formula, symmetry, method, result
Zn₂CoMg, "I4/mmm, tetragonal", r2SCAN, abs(C_Q) for Co 47.2 MHz; maximum cobalt nuclear quadrupole resonance (NQR) frequency 10.1 MHz; V_zz at the Zn nucleus -3.21 ×10²¹ V/m²; EFG asymmetry parameter η at the Zn site 0.00; abs(C_Q) for Zn 9.48 MHz; maximum zinc nuclear quadrupole resonance (NQR) frequency 2.84 MHz
nickel(III) sulfide, "R3̄c, rhombohedral", r2SCAN, abs(C_Q) for S 13.1 MHz; maximum sulfur nuclear quadrupole resonance (NQR) frequency 6.54 MHz